compound	symmetry	system	method	remark	highest phonon wavenumber at q = 0 (without LO–TO splitting) [cm^-1]
In3AlP2As2	Amm2	+1.5% uniaxial strain along [001]	PET-OMAD-S (machine-learned potential)	without LO-TO splitting	361
V7Cr	#139	-	r2SCAN	without LO-TO splitting	285